crystal; space group; case; method; remark; result
scheelite-type silver pertechnetate; -; (213)-oriented surface, O-terminated, with O, AgO₂ and Tc beneath; r²SCAN; -; "energy of filled surface states above the top of the valence band 0.23 eV; tensile surface stress τ averaged over in-plane directions -0.3 N/m"
gamma-selenium dioxide; Pmc2₁, orthorhombic; (010)-oriented surface, O-terminated, with SeO (out of SeO₃), 2 O (out of SeO₃), Se, O, Se, 2 O and SeO beneath; r2SCAN+rVV10; -; "energy of filled surface states above the top of the valence band 0.68 eV; energy separation of unfilled surface states below the conduction-band bottom 0.20 eV; tensile surface stress τ averaged over in-plane directions -0.3 N/m"
Ba5SrO6; C2/m; (010) surface, ending in Ba2O2 over BaSrO2; r²SCAN; -; "energy of filled surface states above the top of the valence band 0.14 eV; energy separation of unfilled surface states below the conduction-band bottom 0.38 eV; tensile surface stress τ averaged over in-plane directions 1.1 N/m"
monoclinic Ba₂Hf₃O₈; C2/m, monoclinic; (110)-oriented surface, O-terminated, with O and Ba beneath; r²SCAN; -; "energy of filled surface states above the top of the valence band 0.36 eV; energy separation of unfilled surface states below the conduction-band bottom 0.24 eV; tensile surface stress τ averaged over in-plane directions 0.8 N/m"
triclinic NiV₂Te₂O₁₀; P1̄, triclinic; (010)-oriented surface, Te-terminated, with O beneath; r2SCAN+U; -; "energy of filled surface states above the top of the valence band 0.25 eV; tensile surface stress τ averaged over in-plane directions 0.5 N/m"
triclinic C₁₂H₁₂Dy₂N₂O₁₆; P1̄, triclinic; (101)-oriented surface, terminated by a half layer of H, with O beneath; r2SCAN+rVV10; 4f levels left out; "energy of filled surface states above the top of the valence band 0.50 eV; tensile surface stress τ averaged over in-plane directions 0.5 N/m"
LiYSiO4; P21/c; (001) surface, ending in O over O and Li; r²SCAN; -; "energy of filled surface states above the top of the valence band 1.16 eV; energy separation of unfilled surface states below the conduction-band bottom 0.64 eV; tensile surface stress τ averaged over in-plane directions 0.4 N/m"
monoclinic lithium metaarsenate; C2/c, monoclinic; (110)-oriented surface, O-terminated, with Li beneath; r²SCAN; -; "energy of filled surface states above the top of the valence band 0.41 eV; tensile surface stress τ averaged over in-plane directions 0.3 N/m"
triclinic ordered Ga₁.₇₅Al₀.₂₅O₃; P1̄, triclinic; (001)-oriented surface, O-terminated, with 2 Ga, O and O beneath; r²SCAN; -; "energy of filled surface states above the top of the valence band 0.55 eV; tensile surface stress τ averaged over in-plane directions 0.5 N/m"